First-principles data

Compound, Space group, Case, Functional, Isomer shift against NpAl2 (Np) [mm/s]
RbMnNpO6, P312, neptunium-237 Mössbauer spectra, r²SCAN, -78
NaTl2NpCl6, C2/m, neptunium-237 Mössbauer spectra, r²SCAN, 29
Tl3Np2PuSe6, C2/m, neptunium-237 Mössbauer spectra, r2SCAN+rVV10, 21
NaLiNpS3, P21/m, neptunium-237 Mössbauer spectra, r²SCAN, -4
K5Np3O12, P-62m, neptunium-237 Mössbauer spectra, r²SCAN, -61
Cs2RbNpCl6, P21/c, neptunium-237 Mössbauer spectra, r²SCAN, 30
NpB2O6, C2, 237Np Mössbauer spectrum, r2SCAN+rVV10, -43